formula & space group & case & method & remark & result \\
\hline
Ca4As2S & I-42d & temp. 300 K & r2SCAN meta-GGA & - & a-axis phonon thermal conductivity κ_ph 1.8 W/m·K; κ_L along b 1.8 W/m·K; lattice thermal conductivity κ_l in the c direction 2.2 W/m·K \\
cobalt aluminum silicide (Co2AlSi2) & P-3m1 & temp. 600 K & r2SCAN meta-GGA & metallic, and in good metals electrons carry most of the heat; by r2SCAN, their part is 87 W/(m K) at 300 K; the lattice part leaves out scattering by electrons, so may be too high & a-axis phonon thermal conductivity κ_ph 7.3 W/m·K; κ_L along b 7.3 W/m·K; lattice thermal conductivity κ_l in the c direction 5.8 W/m·K \\
beta1-K2ThF6 & - & temp. 300 K & r2SCAN meta-GGA & - & a-axis phonon thermal conductivity κ_ph 1.2 W/m·K; κ_L along b 1.2 W/m·K; lattice thermal conductivity κ_l in the c direction 2.7 W/m·K \\
barium magnesium bismuth fluoride (BaMgBiF) & P4/nmm & temp. 300 K & r2SCAN+rVV10 & - & a-axis phonon thermal conductivity κ_ph 4.1 W/m·K; κ_L along b 4.1 W/m·K; lattice thermal conductivity κ_l in the c direction 2.9 W/m·K \\
barium gold oxide (Ba5Au2O8) & I4/mmm & temp. 300 K & r2SCAN meta-GGA & - & κ_ph 2.4 W/m·K; isotopically pure lattice thermal conductivity 2.4 W/m·K; κ_ph with boundary scattering for 100 nm grains 1.9 W/m·K; lattice heat diffusivity 1.2 mm²/s; volumetric heat capacity at constant volume 2.05 MJ/(m³ K); mode-heat-capacity-weighted average anharmonic linewidth as a percentage of frequency 3.3 \\
silver cobalt chromium sulfide (Ag2CoCr2S6) & C2/m & temp. 300 K & r2SCAN meta-GGA & metallic, and in good metals electrons carry most of the heat; the lattice part leaves out scattering by electrons, so may be too high & κ_ph 7.3 W/m·K; isotopically pure lattice thermal conductivity 7.4 W/m·K; κ_ph with boundary scattering for 100 nm grains 4.7 W/m·K; lattice heat diffusivity 3.9 mm²/s; volumetric heat capacity at constant volume 1.90 MJ/(m³ K); mode-heat-capacity-weighted average anharmonic linewidth as a percentage of frequency 2.7 \\
lanthanum silver tin selenide (La3AgSnSe7) & P6_3 & temp. 300 K & r2SCAN+rVV10 & - & a-axis phonon thermal conductivity κ_ph 1.0 W/m·K; κ_L along b 1.0 W/m·K; lattice thermal conductivity κ_l in the c direction 1.5 W/m·K \\
Rb2ScSi4O10F & I4/m & temp. 600 K & r2SCAN meta-GGA & - & κ_ph 1.4 W/m·K; isotopically pure lattice thermal conductivity 1.4 W/m·K; κ_ph with boundary scattering for 100 nm grains 1.3 W/m·K; lattice heat diffusivity 0.56 mm²/s; volumetric heat capacity at constant volume 2.45 MJ/(m³ K); mode-heat-capacity-weighted average anharmonic linewidth as a percentage of frequency 7.9 \\